Calculated properties

| Crystal | Method | Remark | Result |
|---|---|---|---|
| GaSb/Hg0.4375Zn0.1875Mg0.375Se on GaSb(110) | HSE06 with spin–orbit coupling | - | hole barrier from the first layer into the second 1.45 eV; calculated first layer's gap 0.593 eV; calculated second layer's gap 1.18 eV |
| AlxGa1−xN (x = 0.75)/AlxGa1−xN (x = 0.5625) heterostructure, pseudomorphic on AlN(0001) | HSE06 with spin–orbit coupling | this method failed a lab check: barrier for holes | hole barrier from the first layer into the second -0.232 eV |